Computed values

HSE06 + SOC gives Zn2Sn2Sb3As (C2, monoclinic) a thermoelectric power of the undoped crystal along its lowest-resistivity direction at 300 K of -251 uV/K, a thermoelectric power of the undoped crystal along its lowest-resistivity direction at 600 K of -141 uV/K, a thermoelectric power of the undoped crystal along its lowest-resistivity direction at 900 K of -107 uV/K, an intrinsic S at T = 300 K along the principal axis with the second-largest σ of -439 uV/K, an intrinsic S at T = 600 K along the principal axis with the second-largest σ of -222 uV/K and an intrinsic S at T = 900 K along the principal axis with the second-largest σ of -151 uV/K.